Computed values

Crystal  Symmetry  Theory  Result
GdCo2SiP  I4mm  r2SCAN meta-GGA  unit cell volume (Z = 2) 143.2 Å³
trigonal CdMgSe₂  P3m1  DFT (PBEsol)  unit cell volume 108.8 Å³; number of formula units Z 1